- LaAl3 (Pm-3m): vdW-DF2 conventional cell volume 95.84 Å³, number of formula units Z 1, volume per atom 23.96 Å³
- WZnAl2 (I4/mmm): PET-OMAD-S (machine-learned potential) unit cell volume (8 atoms) 116.0 Å³
- CuAu-ordered Ga2PAs: PET-OMat-S (machine-learned potential) conventional cell volume 89.15 Å³, number of atoms in the cell 4
- In4P2BiSb (R3m): GGA-PBEsol cell volume V (hexagonal axes) 732.3 Å³, number of atoms in the cell 24, volume per atom 30.51 Å³
- Si3GeO8 (Pmmm): GGA-PBEsol unit-cell volume 98.91 Å³, number of formula units Z 1, volume per atom 8.243 Å³
- CaInBi2 (C2/m): PET-MAD-S 1.6 (machine-learned potential) unit-cell volume (Z = 2) 235.4 Å³
- Li2Sn3GeTe6 (C2/m): GGA-PBEsol unit cell volume (24 atoms) 646.6 Å³, volume per atom 26.94 Å³
- Cd2SeTe (Pmn21): r2SCAN meta-GGA unit cell volume 255.2 Å³, number of atoms in the cell 8, volume per atom 31.89 Å³
- NbNi4P2 (P4_2/mnm): GGA-PBEsol cell volume (14 atoms) 160.3 Å³
- Nb3MoW2Ru3Ni3 (P-1): HSE06 hybrid DFT unit-cell volume (12 atoms) 169.6 Å³, volume per atom 14.13 Å³
- ZrFe2Sn (Fm-3m): GGA-PBEsol unit cell volume 233.8 Å³, number of formula units Z 4, volume per atom 14.62 Å³
- O (P3_221): r2SCAN+D3(BJ) volume of the conventional unit cell (9 atoms) 104.2 Å³, volume per atom 11.58 Å³
- Sr3Pd3Ga8 (Immm): r2SCAN meta-GGA unit cell volume (Z = 2) 564.8 Å³
- La2LuNi9 (R-3m): SevenNet-0 (machine-learned potential) unit cell volume (hexagonal axes, Z = 3) 532.0 Å³
- GaSbSe2Te (R3m): DFT-LDA volume of the unit cell (hexagonal axes, 15 atoms) 368.4 Å³
- BaCo2SnN2 (Pmmm): r2SCAN meta-GGA unit cell volume 104.5 Å³, number of formula units Z 1
- YTe (P4/nmm): HSE06 hybrid DFT conventional cell volume (Z = 2) 115.1 Å³
- ZnSnO2 (P4mm): rev-vdW-DF2 unit-cell volume (4 atoms) 69.01 Å³
- Y5PAs4 (Immm): GGA-PBEsol volume of the conventional unit cell 467.1 Å³, number of atoms in the cell 20
- MgBe2N2 (P-3m1): HSE06+D3 unit cell volume 36.20 Å³, number of atoms in the cell 5
- CsScS2 (P6_3/mmc): GGA-PBEsol unit-cell volume (Z = 2) 199.1 Å³
- Mn14CrCo (P4/mmm): GGA-PBEsol volume of the unit cell (16 atoms) 165.9 Å³
- γ-CuI: MS2 unit-cell volume 212.9 Å³, number of atoms in the cell 8, volume per atom 26.61 Å³
- SrZnO2 (P3_121): MACE-MPA-0 (machine-learned potential) unit cell volume 189.9 Å³, number of formula units Z 3, volume per atom 15.82 Å³